{"compound": "BiSbSeTe2", "space_group": "C2", "method": "SevenNet-l3i5 (machine-learned potential)", "remark": "doubtful: it relaxed to a cell whose proportions differ from the given one's by over 8%", "unit cell volume (20 atoms) [Å³]": 698.3}
{"compound": "MgZnO2", "space_group": "P3m1", "method": "SevenNet-l3i5 (machine-learned potential)", "conventional cell volume [Å³]": 147.9, "number of formula units Z": 3}
{"compound": "Ni4Cr", "space_group": "I4/m, #87", "method": "DFT (r2SCAN)", "unit-cell volume (10 atoms) [Å³]": 104.9}
{"compound": "YGaAlN3", "space_group": "Imm2", "method": "DFT-PBEsol", "unit cell volume (12 atoms) [Å³]": 130.3}
{"compound": "Ga2AgAu2La", "space_group": "P-3m1, #164", "method": "DFT (r2SCAN)", "cell volume (Z = 1) [Å³]": 123.4}
{"compound": "Pt12Co2Ni", "space_group": "I4/m", "method": "DFT (r2SCAN)", "volume of the unit cell [Å³]": 439.8, "number of atoms in the cell": 30}
{"compound": "Zn5SnS6", "space_group": "P3m1, #156", "method": "revPBE", "unit cell volume (12 atoms) [Å³]": 270.8}
{"compound": "Zr2BS MAX phase", "method": "DFT (r2SCAN)", "unit-cell volume [Å³]": 132.4, "number of formula units Z": 2}
{"compound": "Ni8Pd4Co", "space_group": "C2/m, #12", "method": "DFT-PBEsol", "conventional cell volume [Å³]": 306.4, "number of formula units Z": 2}
{"compound": "ZnLiCsF4", "space_group": "P4/mmm, #123", "method": "rVV10", "unit cell volume [Å³]": 115.1, "number of formula units Z": 1}
{"compound": "ordered In0.75Al0.25Sb0.25P0.75", "space_group": "Pmm2, #25", "method": "DFT-PBEsol", "unit-cell volume [Å³]": 209.1, "number of atoms in the cell": 8}
{"compound": "PbCdSSe", "space_group": "P-6m2, #187", "method": "mBEEF", "unit cell volume (Z = 2) [Å³]": 201.6}
{"compound": "Mn2Sr2O5", "space_group": "Cmcm, #63", "method": "r2SCAN+U", "unit-cell volume (36 atoms) [Å³]": 482.0}
{"compound": "Al2MnY", "space_group": "Cmcm, #63", "method": "hybrid DFT (HSE06)", "unit cell volume [Å³]": 319.4, "number of formula units Z": 4, "volume per atom [Å³]": 19.97}
{"compound": "CoIrZrMg", "space_group": "P-43m, #215", "method": "DFT (r2SCAN)", "conventional cell volume (16 atoms) [Å³]": 255.8, "volume per atom [Å³]": 15.99}
{"compound": "In2SnS5", "space_group": "P1", "method": "HISS", "volume of the unit cell (8 atoms) [Å³]": 240.3}
{"compound": "Ta2CrRu", "space_group": "P4/mmm", "method": "PET-OMat-S (machine-learned potential)", "unit cell volume (4 atoms) [Å³]": 61.40, "volume per atom [Å³]": 15.35}
{"compound": "InHg2CuS4", "space_group": "I-4, #82", "method": "r2SCAN+rVV10", "unit cell volume [Å³]": 370.6, "number of atoms in the cell": 16, "volume per atom [Å³]": 23.16}
{"compound": "Ga7AlAs2Sb6", "space_group": "Pm", "method": "PET-MAD-S 1.6 (machine-learned potential)", "conventional cell volume (16 atoms) [Å³]": 438.2}
{"compound": "Cu2MgSiS2Te2", "space_group": "Fmm2", "method": "HSE12+SOC", "volume of the conventional unit cell [Å³]": 737.0, "number of formula units Z": 4}
{"compound": "cubic K2CsSb", "method": "PET-OMAD-S (machine-learned potential)", "cell volume V [Å³]": 621.7, "number of formula units Z": 4}
{"compound": "K5Mo3Re8O31", "space_group": "Amm2", "method": "DFT (r2SCAN)", "unit-cell volume [Å³]": 1157, "number of formula units Z": 2, "volume per atom [Å³]": 12.31}
{"compound": "ordered CuAlSTe0.25Se0.75", "space_group": "Pm, #6", "method": "hybrid DFT (HSE06)", "unit cell volume [Å³]": 334.6, "number of atoms in the cell": 16}
{"compound": "YGeO3", "space_group": "P21/c, #14", "method": "DFT (r2SCAN)", "cell volume (Z = 4) [Å³]": 288.2}